{"formula": "BaPd2Al9", "sg": "P6/mmm", "xc": "r2SCAN meta-GGA", "energy above hull [meV/atom]": 52, "cohesive energy [eV/atom]": 3.95, "states at Fermi level [per eV per atom]": 0.32, "unenhanced Sommerfeld coefficient [mJ/(mol K²)]": 9.0, "density [g/cm³]": 4.22}
{"formula": "CaRhAl4Si2", "sg": "P4/mmm", "xc": "r2SCAN meta-GGA", "energy above hull [meV/atom]": 0.0, "cohesive energy [eV/atom]": 4.47, "states at Fermi level [per eV per atom]": 0.16, "unenhanced Sommerfeld coefficient [mJ/(mol K²)]": 3.12, "density [g/cm³]": 3.59}
{"formula": "magnesium metagermanate (MgGeO3)", "sg": "P21/m, #11", "xc": "r2SCAN+rVV10", "vibrational entropy (50 K) [J/(mol K)]": 4.0, "vibrational entropy (100 K) [J/(mol K)]": 17.5, "vibrational entropy (200 K) [J/(mol K)]": 51.0, "vibrational entropy (298 K) [J/(mol K)]": 82.0, "vibrational entropy (600 K) [J/(mol K)]": 153.0, "vibrational entropy (1000 K) [J/(mol K)]": 212.5, "expt.": "MgGeO3 (phase not stated): standard entropy = 70.5 J/(mol K) (298 K)"}
{"formula": "Ba2NiCu3Si2", "sg": "P3m1", "xc": "r2SCAN meta-GGA", "energy above hull [meV/atom]": 17, "cohesive energy [eV/atom]": 4.05, "states at Fermi level [per eV per atom]": 0.39, "unenhanced Sommerfeld coefficient [mJ/(mol K²)]": 7.36, "density [g/cm³]": 5.78}
{"formula": "Ta2VFe", "sg": "Fm-3m, #225", "case": "(110) slab, film 4.3 angstroms in thickness", "xc": "PBEsol+DMFT", "electronic heat capacity coefficient γ [mJ/(mol K²)]": 19.796}
{"formula": "Zr3Co2Ga3", "sg": "Cmcm, #63", "xc": "r2SCAN meta-GGA", "energy above hull [meV/atom]": 72, "cohesive energy [eV/atom]": 4.89, "states at Fermi level [per eV per atom]": 0.57, "unenhanced Sommerfeld coefficient [mJ/(mol K²)]": 10.80, "density [g/cm³]": 7.46}
{"formula": "W3NiIr4", "sg": "I4/mmm", "xc": "r2SCAN meta-GGA", "energy above hull [meV/atom]": 54, "cohesive energy [eV/atom]": 7.38, "states at Fermi level [per eV per atom]": 0.52, "unenhanced Sommerfeld coefficient [mJ/(mol K²)]": 9.76, "density [g/cm³]": 20.01, "formation energy with spin-orbit coupling [eV/atom]": -0.245}
{"formula": "ZrNb(PO4)3", "sg": "R3c", "xc": "r2SCAN meta-GGA", "vibrational entropy (50 K) [J/(mol K)]": 22, "vibrational entropy (100 K) [J/(mol K)]": 75, "vibrational entropy (200 K) [J/(mol K)]": 185, "vibrational entropy (298 K) [J/(mol K)]": 282, "vibrational entropy (600 K) [J/(mol K)]": 508, "vibrational entropy (1000 K) [J/(mol K)]": 704}
{"formula": "Ta2Co", "sg": "I4/mcm", "case": "-1.5% uniaxial strain along [110]", "xc": "PBEsol+DMFT", "electronic heat capacity coefficient γ [mJ/(mol K²)]": 6.066}
{"formula": "Cu3ScO6", "sg": "Cmmm, #65", "xc": "r2SCAN meta-GGA", "isochoric heat capacity (50 K) [J/(mol K)]": 18, "isochoric heat capacity (100 K) [J/(mol K)]": 64, "isochoric heat capacity (200 K) [J/(mol K)]": 145, "isochoric heat capacity (298 K) [J/(mol K)]": 188, "isochoric heat capacity (600 K) [J/(mol K)]": 231, "isochoric heat capacity (1000 K) [J/(mol K)]": 242}
{"formula": "Sc2Rh4Zn2B", "sg": "I4/mmm, #139", "xc": "PBEsol+DMFT", "electronic heat capacity coefficient γ [mJ/(mol K²)]": 8.865}
{"formula": "Fe2CoNiB4", "sg": "Pm, #6", "case": "chemically ordered, Pm", "xc": "PBEsol+DMFT", "electronic heat capacity coefficient γ [mJ/(mol K²)]": 47.040}